We ran r2SCAN+rVV10 on CdAg2SiTe2Se2 in Fmm2 and found that its distance to the next valence band is 0.65 eV.
When CsRbAl2Br8 in R-3 is calculated with r2SCAN+rVV10, the distance to the next valence band is 0.00 eV.
When C16H6F10N2 in P-1 is calculated with r2SCAN+rVV10, the distance to the next valence band is 0.36 eV.
When BeZnS2 in Pna2_1 is calculated with r2SCAN meta-GGA, the distance to the next valence band is 0.00 eV.
When BeCaSbH in P3m1 is calculated with r2SCAN meta-GGA, the distance to the next valence band is 0.00 eV.
We ran r2SCAN meta-GGA on ZnCdS2 in Pna2_1 and found that its distance to the next valence band is 0.00 eV.
We ran r2SCAN meta-GGA on N3H12Ga2P3O12 in C2/c and found that its distance to the next valence band is 0.00 eV.
When NiH6I2 in C2/m is calculated with r2SCAN+rVV10, the distance to the next valence band is 0.00 eV.
When BaAg2SnF8 in P2/m is calculated with r2SCAN meta-GGA, the distance to the next valence band is 0.34 eV.
We ran r2SCAN+rVV10 on Y2PbI2 in R-3m and found that its distance to the next valence band is 0.00 eV.
We ran r2SCAN meta-GGA on Cu2TeSe3 in Cc and found that its distance to the next valence band is 0.00 eV.
We ran r2SCAN meta-GGA on KAgO2 in Pmmm and found that its distance to the next valence band is 0.94 eV.
When elpasolite ErNaRb2F6 is calculated with r2SCAN meta-GGA, the distance to the next valence band is 0.00 eV.
When HfSc2Cs2Se6 in C2/m is calculated with r2SCAN+rVV10, the distance to the next valence band is 0.00 eV.
We ran r2SCAN+rVV10 on C2H12FN6O3P in Cm and found that its distance to the next valence band is 0.09 eV.
We ran r2SCAN meta-GGA on LaSiP3 in P2_1/c and found that its distance to the next valence band is 0.00 eV.